Formula; Symmetry; Case; Functional; Result; experiment
Cs2TeI6; Fm-3m; -; r2SCAN+rVV10, harmonic; "upper-to-lower edge frequency ratio of the lowest phonon band gap (r2SCAN, 1 if no gap) 1.5; zero-point energy (ZPE) calculated with r2SCAN 12.2 meV/atom; DFT (r2SCAN) vibrational entropy at T = 298 K 524.7 J/(mol K)"; -
Al2CuPt; P-6m2; -; DFT (PBEsol); "lowest q = 0 optical phonon frequency ν_opt (minus sign if imaginary) 82.55 cm⁻¹; coefficient of linear expansion at 300 K averaged over the three principal axes 14.05 ppm/K; CTE perpendicular to c at 300 K 19.04 ppm/K; linear thermal expansion coefficient parallel to the c axis at 300 K 4.070 ppm/K; Grüneisen coefficient at a temperature of 300 K 2.251; C_p at 300 K 95.64 J/(mol K)"; -
Ta; Im-3m; at 8 GPa; PET-OMAD-S (machine-learned potential); "coefficient of linear expansion at 300 K averaged over the three principal axes 7.139 ppm/K; Grüneisen coefficient at a temperature of 300 K 1.851; C_p at 300 K 24.51 J/(mol K); entropy S at T = 298.15 K 41.25 J/(mol K)"; "Ta (Im-3m) at ambient pressure: Grüneisen parameter 1.75 (from cV/beta extrapolated to 0 K), heat capacity 25.7 J/(mol K) (at STP); Ta (bcc, Im-3m) at ambient pressure: linear thermal expansion coefficient 6.5 10⁻⁶/K (293 K), standard entropy 41.51 J/(mol K) (298 K)"
lithium molybdate(IV) (Li2MoO3); C2/m; -; harmonic phonons (r2SCAN+U, with PBEsol+U's Born charges); vibrational heat capacity C_v at 298 K from r2SCAN+U harmonic phonons 114.6 J/(mol K); -